Simulation summary

interface of germanium with Ge0.03125Si0.96875, coherently strained to (001)-oriented Si0.4375Ge0.5625 / HSE06 + spin-orbit coupling / conduction-band edge of Ge0.03125Si0.96875 above that of Ge -0.668 eV / valence-band edge of Ge above that of Ge0.03125Si0.96875 0.737 eV / calculated band gap E_g of Ge 0.688 eV / calculated band gap E_g of Ge0.03125Si0.96875 0.757 eV
TiTaB (Cmcm) / DFT-r2SCAN / average Bader volume of Ti 9.5 Å3 / average Bader volume of Ta 19.1 Å3 / average Bader volume of B 10.8 Å3
Y2MgAg2 (P4/mbm) / DFT-r2SCAN / L* 79 / colour parameter a* 2 / yellowness (b*) 1 / chroma in the CIE L*a*b* colour space 2
Bi2TiO5 (No. 62), carriers: electrons / HSE06 with spin-orbit coupling where it matters, at 300 K / n-type DOS effective mass m_d* at the HSE06 level 0.79 m_e